Simulation summary

Calculations on In$_3$Pd$_2$ (space group P$\bar{3}$m1, #164) with DFT-HSE06 yield a unit cell volume (5 atoms) of 100.0 Å³ and a volume per atom of 20.01 Å³.

Calculations on CoSi$_2$Zr (space group R$\bar{3}$m, #166) with DFT (LDA) yield a unit cell volume (hexagonal axes, 12 atoms) of 167.6 Å³.

Calculations on GaIn$_2$P$_2$Sb (space group P3m1, #156) with PET-MAD-S 1.6+D3(BJ) (machine-learned potential) yield a volume of the conventional unit cell of 315.0 Å³ and a number of formula units Z of 2.

With vdW-DF3-opt2, we obtain for AlS$_4$W (space group Cmmm, #65) a unit cell volume of 226.9 Å³ and a number of atoms in the cell of 12.

With DFT-PBEsol, we obtain for Ag$_6$Zn (space group C2/m, #12) a cell volume (Z = 2) of 227.8 Å³.

With revTPSS, we obtain for O$_6$Ru$_2$Sr (space group P$\bar{3}$1m, #162) a conventional cell volume of 124.5 Å³ and a number of atoms in the cell of 9.

Calculations on Br$_2$CdF$_2$Tl$_2$ (space group I4/mmm, #139) with r2SCAN+rVV10 yield a cell volume of 333.2 Å³ and a number of atoms in the cell of 14.

Calculations on Ag$_9$Au (space group Pmmm, #47) with EAM (force field) yield a volume of the unit cell of 170.1 Å³ and a number of formula units Z of 1.

Calculations on AgCa (space group Pm$\bar{3}$m, #221) with DFT-r2SCAN yield a unit cell volume (2 atoms) of 50.08 Å³.

With DFT-PBEsol, we obtain for CdHgTe$_2$ (space group P$\bar{4}$m2, #115) a volume of the conventional unit cell of 137.7 Å³ and a number of formula units Z of 1.

Calculations on L12 FePd$_3$ (space group Pm$\bar{3}$m, #221) with MACE-MPA-0 (machine-learned potential) yield a unit cell volume (4 atoms) of 59.22 Å³ and a volume per atom of 14.80 Å³.

Calculations on CsAuGe2Cl6 (space group Pa-3) with DFT-r2SCAN yield a volume of the unit cell of 1238 Å³ and a number of atoms in the cell of 40.

Calculations on KPaPdS$_3$ (space group Cmcm, #63) with DFT-r2SCAN yield a unit-cell volume (24 atoms) of 570.0 Å³.

Calculations on B$_6$Cr$_2$Ir (space group Cmcm, #63) with DFT-r2SCAN yield a conventional cell volume (36 atoms) of 299.9 Å³.

Calculations on cubic BaO$_3$V with r2SCAN+rVV10 yield a unit cell volume of 60.40 Å³, a number of atoms in the cell of 5 and a volume per atom of 12.08 Å³.

With DFT-r2SCAN, we obtain for Ag2In (space group R-3m) a unit-cell volume (hexagonal axes) of 174.8 Å³ and a number of formula units Z of 3.

With PET-OMat-S+D3(BJ) (machine-learned potential), we obtain for Na3As-type lithium phosphide a unit cell volume of 107.6 Å³, a number of formula units Z of 2 and a volume per atom of 13.45 Å³.

With DFT-r2SCAN, we obtain for VSn3 (space group P42/mnm) a unit cell volume (16 atoms) of 378.4 Å³ and a volume per atom of 23.65 Å³.

With MACE-MPA-0 (machine-learned potential), we obtain for O$_6$Sr$_2$TiZr (space group Pmm2, #25) a unit cell volume of 138.0 Å³ and a number of formula units Z of 1.

With SevenNet-0+D3(BJ) (machine-learned potential), we obtain for Mg$_2$O$_6$TiZr (space group R3, #146) a volume of the conventional unit cell (hexagonal axes, 30 atoms) of 329.5 Å³.

Calculations on Cd$_3$Pd (space group Pm$\bar{3}$m, #221) with DFT-PBEsol yield a unit cell volume of 72.04 Å³ and a number of formula units Z of 1.

With r2SCAN+rVV10, we obtain for Au$_2$Rb$_2$Te$_4$U (space group C2/m, #12) a unit cell volume of 613.8 Å³ and a number of formula units Z of 2.

Calculations on AlVZn$_2$ (space group P4/mmm, #123) with HISS+SOC yield a unit-cell volume of 54.89 Å³ and a number of formula units Z of 1.

With SevenNet-0 (machine-learned potential), we obtain for B$_6$MoZr$_2$ (space group P6/mmm, #191) a unit cell volume of 88.30 Å³ and a number of atoms in the cell of 9.